Simulation summary

With r2SCAN + spin-orbit coupling, we obtain for hole transport in SrZn2WN4 (I-42m, tetragonal) a thermopower S with 1e+18 carriers/cm³ at 600 K of 750 μV K⁻¹, a thermopower S with 1e+19 carriers/cm³ at 600 K of 552 μV K⁻¹, a thermopower S with 1e+20 carriers/cm³ at 600 K of 358 μV K⁻¹ and a thermopower S with 1e+21 carriers/cm³ at 600 K of 194 μV K⁻¹.
Calculations on a CoSi2/InGaAs2(001) stack with r2SCAN with HSE06 band edges (remark: this method failed a lab check: a barrier's change between two contacts on one III–V crystal; this method failed a lab check: a barrier's change between two nitrides or other such compounds on Si or Ge) yield an n-type SBH of 0.04 eV and a p-type SBH of 0.48 eV.
With r²SCAN, we obtain for BaIr2GaGe (P4/nmm, tetragonal) an interband ε_2 averaged over 800–2500 nm of 32.
With r2SCAN+rVV10 with HSE06 band edges, we obtain for Pm-3m CsCl(110) on an Ia-3 La2O3(110) substrate a VBO (CsCl relative to La2O3) of -1.07 eV and a CBO (CsCl relative to La2O3) of 0.608 eV.
Calculations on Co2Rh (Fd-3m, cubic) with r²SCAN yield a magnetic moment per atom of 1.62 μ_B/atom.
With r2SCAN with HSE06 band edges, we obtain for H_i in BaAu2O4 (I4_1/a, tetragonal) (remark: further charges may be stable) a no-phonon line energy for hole trapping by the defect in charge state -1 of 2.00 eV, a relaxation energy for hole capture in charge state -1 of 0.42 eV, a peak photon energy emitted if hole capture by the -1 charge state is radiative of 1.58 eV and a free-to-bound emission linewidth at 300 K (hole capture in charge state -1) of 0.53 eV.
With r2SCAN+rVV10, we obtain for Ge0.11As0.06Sb0.12Te0.71 glass (remark: a learned potential made the glass; this method failed its lab check; its conductivities tend to be low) a κ_AF at 100 K of 0.140 W/mK, a κ_AF at 150 K of 0.145 W/mK, a κ_AF at 200 K of 0.147 W/mK, a κ_AF at 250 K of 0.147 W/mK, a κ_AF at 400 K of 0.148 W/mK and a κ_AF at 500 K of 0.149 W/mK.
Calculations on Sc4Ru2PdIn (R-3m, rhombohedral) with r²SCAN yield a dip position in the reflection spectrum of 440 nm and a reflectance at the dip of 41 %.
With r2SCAN+U, we obtain for Sr2FeNbO6 (Fm-3m) a hull distance of 7 meV/atom and a ρ_calc of 5.53 g/cm^3.
Calculations on Lu2FeGa8 (P4/mmm) with r2SCAN + spin-orbit coupling yield a magnetocrystalline anisotropy K of -0.37 MJ/m³ and a magnetic anisotropy energy (MAE) of -0.43 meV per magnetic atom.
Calculations on monoclinic Ba2BiSbO6 with rVV10 (remark: doubtful: it includes the strain energy of another functional's geometry) yield an enthalpy of mixing ΔH_mix from the C2/m end members BaBiO3 and BaSbO3 of -112.4 meV/atom.
With r2SCAN+U, we obtain for Cu2NiF5 (Cmcm) an electric field gradient V_zz at Cu of -9.84 ×10²¹ V/m², an asymmetry parameter η of the Cu EFG tensor of 0.58, a Cu quadrupolar coupling magnitude of 52.3 MHz, a highest Cu NQR frequency of 27.6 MHz, an electric field gradient V_zz at Ni of 4.52 ×10²¹ V/m² and an asymmetry parameter η of the Ni EFG tensor of 0.27.
With r²SCAN, we obtain for Ru2Zn6Ge (C2/m, monoclinic) an interband ε_2 at 0.5 eV of 59, an interband ε_2 at 0.75 eV of 40, an interband ε_2 at 1 eV of 31, an interband ε_2 at 1.25 eV of 21, an interband ε_2 at 1.5 eV of 20 and an interband ε_2 at 2 eV of 18.
With HSE06, we obtain for Na3Mn3CrSe8 (R-3m, rhombohedral) a computed spin-resolved band gap (one channel) of 2.49 eV.
With r2SCAN+rVV10, we obtain for yttrium oxynitrate (YO(NO3)) (Pcca, orthorhombic) (at 300 kelvin) an isochoric volumetric heat capacity of 2.40 MJ/(m³ K).
With r²SCAN, we obtain for LaAg5Cl8 (I-4) an electron density-of-states effective mass of 0.36 m_0, a conduction-band effective DOS at 300 K of 5.3e+18 per cm³, a CB1–CB2 separation of 0.66 eV, a hole effective mass m_h* of 2.1 m_0, a hole density-of-states effective mass of 4.2 m_0 and a N_v at 300 K of 2.2e+20 per cm³.